Calculations on cubic AgZnCr₄Se₈ [F4̄3m, no. 216] (calculated at 600 K) with r²SCAN yield a force from third-order IFCs as % of that from second-order IFCs at classical thermal displacements of 27, a 100 × τ_4ph⁻¹/τ_total⁻¹ for heat-carrying modes of 13 and a percentage contribution of tunneling to thermal conductivity of 7.

Calculations on a Cu_Be center in wurtzite beryllia [P6₃mc, no. 186] with HSE06 yield an ε(+1/0) − Ev of 1.06 eV, an Ec − ε(+1/0) of 8.52 eV, an ε(0/−1) − Ev of 4.13 eV, an Ec − ε(0/−1) of 5.45 eV, an ε(−1/−3) − Ev of 9.35 eV and an Ec − ε(−1/−3) of 0.23 eV.

Calculations on Sb(0001) deposited on rutile-type GeO₂(110) with r2SCAN+rVV10 yield an interfacial distance of 2.48 Å.

Calculations on monoclinic BaMn₂O₄ [P2₁/m, no. 11] with Boltzmann equation in the hybrid HSE06 yield an off-diagonal share of the lattice thermal conductivity at room temperature in an HSE06 BTE calculation of 8.84 % and a mode-averaged relative phonon linewidth ⟨Γ/ω⟩ (HSE06 + BTE, 300 K) of 3.19 %.